formula	functional	high-frequency dielectric constant	optical index n	refractive index anisotropy (Δn)	R (below Eg)	optical polarizability [Å³ per formula unit]
zircon-type holmium orthovanadate	HSE06	3.81	1.95	0.178	0.104	9.06